Computed values

HISS+SOC predicts that MgNb2O6 in C2/m, no. 12 has a cell volume (18 atoms) of 219.6 Å³ and a volume per atom of 12.20 Å³. r2SCAN gives Hf7Pd35Te12 in C2/m, no. 12 a unit cell volume of 2268 Å³ and a number of atoms in the cell of 108. MACE-MPA-0 (machine-learned potential) gives Li2TlAsO4 in I-42m, no. 121 a volume of the conventional unit cell (Z = 2) of 226.3 Å³. r2SCAN+U predicts that TmCrO4 in I4122 has a unit-cell volume (24 atoms) of 303.6 Å³. HSE06 gives Nb2Pd3Pt3 in C222, no. 21 a volume of the conventional unit cell of 244.8 Å³, a number of formula units Z of 2 and a volume per atom of 15.30 Å³. r2SCAN gives Y2GaN3 in I4/mmm, no. 139 a volume of the conventional unit cell of 160.0 Å³ and a number of formula units Z of 2. PBEsol predicts that Sr2CN2Cl2 in C2/m, no. 12 has a volume of the unit cell (14 atoms) of 289.2 Å³ and a volume per atom of 20.66 Å³. HSE06 predicts that Be4P2Te in P3m1, no. 156 has a unit cell volume (Z = 1) of 109.1 Å³. r2SCAN predicts that SrVO3(OH) in P1, no. 1 has a unit cell volume of 374.1 Å³ and a number of formula units Z of 4. BEEF-vdW predicts that ordered Hf0.25Zr0.25Ti0.5TaGe in Amm2, no. 38 has a unit cell volume (24 atoms) of 433.7 Å³. r2SCAN gives Ca2Th4P5 in R-3m, no. 166 a unit cell volume (hexagonal axes, Z = 3) of 908.8 Å³. r2SCAN predicts that C16 Zr2Rh has a unit-cell volume of 238.3 Å³ and a number of formula units Z of 4. r2SCAN predicts that In3PSbAs in Pmm2, no. 25 has a unit cell volume (12 atoms) of 355.0 Å³ and a volume per atom of 29.58 Å³. optPBE-vdW gives BaHfAs2O8 in P-3m1 a cell volume V (12 atoms) of 200.1 Å³. WC gives MgC2 in C2/m, no. 12 a cell volume (12 atoms) of 144.3 Å³. MACE-MPA-0 (machine-learned potential) gives Pt6InGe in I-42m a unit cell volume (16 atoms) of 257.9 Å³.